DFT results

Q: What does LDA give for Fe5Ge (P-3m1)?
A: The total spin moment per formula unit is 10.15 μB.